First-principles data

formula & space group & system & functional & remark & result \\
\hline
t-ZrO$_2$ & - & Al dopant on a Zr site & DD-RSH-CAM & further charges may be stable & transition level above valence band (+1/-1) 2.20 eV; transition level below conduction band (+1/-1) 4.45 eV \\
baddeleyite-type HfO$_2$ & - & N-vacancy pair (N$_{O}$–V$_{O}$) & HSE06 hybrid DFT & N_O–v_O(+6) may not be converged; the host may rearrange around N_O–v_O(+5) & transition level above valence band (+6/+5) 0.98 eV; transition level below conduction band (+6/+5) 4.70 eV \\
CaAcAgTe$_3$ & P2$_1$/m, no. 11 & Er dopant on a Ca site & HSE06 hybrid DFT & 4f levels left out & transition level above valence band (+1/0) 1.45 eV; transition level below conduction band (+1/0) 0.03 eV \\
wurtzite ZnO & P63mc & F on O's site next to N on O's site & r2SCAN meta-GGA & - & transition level above valence band (+1/0) 0.25 eV \\
GaAl$_2$N$_3$ & Cc, no. 9 & Si dopant on a Ga site & r²SCAN with HSE06 band edges & - & transition level above valence band (+1/0) 4.49 eV; transition level below conduction band (+1/0) 0.07 eV \\
fergusonite YNbO$_4$ & - & O self-interstitial & r²SCAN with HSE06 band edges & - & transition level above valence band (+2/+1) 0.57 eV; transition level below conduction band (+2/+1) 4.67 eV; transition level above valence band (+1/0) 0.90 eV; transition level below conduction band (+1/0) 4.34 eV; transition level above valence band (0/-2) 2.72 eV; transition level below conduction band (0/-2) 2.52 eV \\
Na$_2$Se$_3$ & Pnma, no. 62 & Sb dopant on a Se site, 4c position, (x, y, z) = (0.38, 0.25, 0.2) & DD-RSH-CAM & - & transition level above valence band (+1/0) 0.45 eV; transition level below conduction band (+1/0) 1.34 eV; transition level above valence band (0/-1) 1.48 eV; transition level below conduction band (0/-1) 0.31 eV \\
BaB$_2$Se$_6$ & Cmce, no. 64 & Se vacancy, Wyckoff site 16g, x = 0.21, y = 0.19, z = 0.59 & HSE06 hybrid DFT & - & transition level above valence band (+2/+1) 0.10 eV; transition level below conduction band (+2/+1) 2.61 eV; transition level above valence band (+1/0) 0.29 eV; transition level below conduction band (+1/0) 2.42 eV \\
Cd$_4$TeSe$_2$S & I$\bar{4}$2m, no. 121 & S vacancy & r²SCAN+rVV10 with HSE06 band edges & - & transition level above valence band (+2/0) 0.73 eV; transition level below conduction band (+2/0) 0.82 eV \\
MgZn$_2$(AsO$_4$)$_2$ & P2$_1$/c, no. 14 & H at an interstitial site & r²SCAN with HSE06 band edges & - & transition level above valence band (+1/-1) 3.72 eV; transition level below conduction band (+1/-1) 1.17 eV \\
CaF2 & Fm-3m & interstitial F next to interstitial F & r2SCAN meta-GGA & - & transition level above valence band (+1/0) 0.07 eV; transition level above valence band (0/-1) 1.04 eV; transition level above valence band (-1/-2) 1.33 eV \\
Be(H$_2$PO$_2$)$_2$ & P4$_1$2$_1$2, no. 92 & O vacancy, crystallographic site 8b, atomic coordinates (0.06, 0.71, 0.97) & HSE06 hybrid DFT & - & transition level above valence band (+2/0) 2.63 eV; transition level below conduction band (+2/0) 4.89 eV \\
W$_2$MoSe$_2$S$_4$ & P$\bar{6}$m2, no. 187 & F dopant on a Se site & HSE06 hybrid DFT & - & transition level above valence band (+1/0) 0.98 eV; transition level below conduction band (+1/0) 0.49 eV \\
monoclinic Cu$_2$SiS$_3$ & - & F dopant on a S site, crystallographic site 4a located at 0.38, 0.24, 0.62 & r²SCAN with HSE06 band edges & - & transition level above valence band (+1/-1) 1.30 eV; transition level below conduction band (+1/-1) 1.15 eV \\
Al$_2$TeSe$_2$ & I4$_1$md, no. 109 & Al vacancy & r²SCAN+rVV10 with HSE06 band edges & - & transition level above valence band (+1/0) 0.60 eV; transition level below conduction band (+1/0) 2.68 eV; transition level above valence band (0/-1) 0.88 eV; transition level below conduction band (0/-1) 2.41 eV; transition level above valence band (-1/-3) 1.76 eV; transition level below conduction band (-1/-3) 1.52 eV \\
Cd$_4$SeS$_3$ & Pmn2$_1$, no. 31 & Se self-interstitial & HSE06 hybrid DFT & - & transition level above valence band (+2/+1) 0.44 eV; transition level below conduction band (+2/+1) 1.60 eV; transition level above valence band (+1/0) 0.63 eV; transition level below conduction band (+1/0) 1.42 eV \\